- RuRhAlSi (F4̄3m, cubic): r2SCAN formation enthalpy -0.84 eV per atom
- Sr2ThIr8PbGe6Si2 (P4mm): r2SCAN formation enthalpy -0.67 eV per atom
- HfIrGa (F-43m): PBEsol formation enthalpy -0.60 eV per atom
- KMgMnCl6 (C2/c): r2SCAN+U+rVV10 formation enthalpy -1.77 eV per atom